Computed values

We ran self-consistent phonons (a learned potential corrected by r²SCAN, on DFT's structure as the potential relaxed it when warm) on tetragonal BaZn2N2 (I4/mcm, tetragonal) (temperature: 300) and found that its static frequency of the lowest-lying zone-centre optic mode at room temperature by SCPH with an interatomic potential corrected to the r2SCAN level is -14 cm⁻¹, its vibrational anharmonicity σ at room temperature calculated by SCPH with an r2SCAN-corrected machine-learning force field is 0.35 and its SCPH volume V at room temperature with an interatomic potential corrected to the r2SCAN level is 17.79 Å^3/atom.